DFT results

We ran PET-OMAD-S (machine-learned potential) on MoRh (space group Pmma) and found that its E_form is -0.2 eV atom⁻¹. When Ba4Mn2NaO9 (space group P321, #150) is calculated with r2SCAN+U, the E_form is -2.5 eV atom⁻¹. When HgMn2PtTe40Zn36 (space group Pm, #6) is calculated with r2SCAN+rVV10, the E_form is -0.5 eV atom⁻¹. When Ag9La3Pd2 (space group Immm, #71) is calculated with r2SCAN, the E_form is -0.3 eV atom⁻¹. When AsSc2Se (space group P63/mmc, #194) is calculated with r2SCAN, the E_form is -1.8 eV atom⁻¹. We ran r2SCAN on CrB-type BNb and found that its E_form is -0.9 eV atom⁻¹. When Ge2MnVY (space group I-4m2, #119) is calculated with r2SCAN, the E_form is -0.6 eV atom⁻¹. When Hf2TaTe6 (space group C2/m, #12) is calculated with rev-vdW-DF2, the E_form is -0.6 eV atom⁻¹. We ran r2SCAN on Pt3Ti (space group I4/mmm, #139) and found that its E_form is -0.9 eV atom⁻¹. Measurements on Na3O4Sb (phase not stated) find a formation enthalpy of -352 kcal/mol (298 K). We ran r2SCAN+rVV10 on Na3O4Sb (space group P2/c, #13) and found that its E_form is -1.9 eV atom⁻¹. We ran r2SCAN on Fe2Pd (space group Fd-3m, #227) and found that its E_form is 0.0 eV atom⁻¹. When S3W (space group P4/ncc, #130) is calculated with rev-vdW-DF2, the E_form is -0.4 eV atom⁻¹.